DFT results

Q: What does HSE06+SOC give for HgGeSe (Pmn2_1)?
A: The carrier concentration n = p in the undoped material at 300 K is 4.1e+15 cm^-3, the carrier concentration n = p in the undoped material at 600 K is 8.1e+17 cm^-3 and the carrier concentration n = p in the undoped material at 900 K is 6.1e+18 cm^-3.

Task: estimate the r²SCAN result for ZrRhPd2 (P4/mmm).
Answer: nearest-neighbour spacing d(Pd–Pd) 2.78 Å and Zr–Rh nearest-neighbor distance 2.78 Å